First-principles data

Fe2RuPb in Fm-3m
functional: PBEsol
unit cell volume (Z = 4): 231.7 Å³

Ca(BF4)F in C2/c
functional: PBE
cell volume V: 472.1 Å³
number of formula units Z: 4
volume per atom: 16.86 Å³